monoclinic lead mercury bromide (Pb$_2$HgBr$_6$) [C2/m]
functional: optB86b-vdW
unit cell volume: 602.3 Å³
number of atoms in the cell: 18

rhombohedral Mn-Co-Ga compound Mn$_6$Co$_{11}$Ga$_{15}$ [R$\bar{3}$m]
functional: r²SCAN
unit cell volume (hexagonal axes): 1220 Å³
number of atoms in the cell: 96